| Crystal | Space group | Theory | Result |
|---|---|---|---|
| A15 Mo3Si | Pm-3n | PET-OMat-S (machine-learned potential) | unit-cell volume (Z = 2) 117.9 Å³ |
| Tl2PdAs4Se6S2 | P-1 | r2SCAN+rVV10 | cell volume V 386.2 Å³; number of formula units Z 1 |
| Li2TlBi | Fm-3m | DFT (r2SCAN) | unit cell volume (16 atoms) 366.1 Å³; volume per atom 22.88 Å³ |
| ReTe2 | P6_3/mmc | rVV10 | cell volume 163.8 Å³; number of formula units Z 2 |